Computed values

NpCu4Al8 (I4/mmm), (100) slab, terminated by NpAl4 over Al and, on the other side, terminated by Al over Al and 4 Cu / DFT-r2SCAN / mean specific surface energy: 1.22 J/m2 / half the trace of the mean surface stress tensor (tensile positive): 2.1 N/m